crystal & space group & theory & total spin magnetic moment with spin-orbit coupling [μB per formula unit] \\
\hline
La6CoTe2 & P-62m, #189 & r²SCAN+rVV10 & 0.23 \\
Hf4AuC2S & P-6m2, #187 & r2SCAN & 0.30 \\
Ta5S8 & P63/mmc & r2SCAN & 1.20 \\
Rb6PbF12 & R-3, #148 & r2SCAN & 2.00 \\
Y2Pt2Al3 & C2/m & r2SCAN & 0.60 \\